DFT results

At the PET-OMat-S (machine-learned potential) level, the (110) facet of cubic Au<sub>2</sub>ScMg (Fm-3m) (11.7 Å thick layer) shows a γ<sub>surf</sub> of 1.01 J/m^2.
At the r2SCAN+rVV10 level, the (211) surface of Ca2Al2O5 (Ima2) shows a γ<sub>surf</sub> of 1.78 J/m^2.
According to r2SCAN, the (001) facet of orthorhombic Pd<sub>7</sub>Se<sub>4</sub> (P2<sub>1</sub>2<sub>1</sub>2) has a γ<sub>surf</sub> of 0.83 J/m^2.
At the r2SCAN+U+rVV10 level, the (11-1) facet of monoclinic CuLa<sub>3</sub>O<sub>6</sub> (P2/m) (remark: may be polar) shows a γ<sub>surf</sub> of 1.24 J/m^2.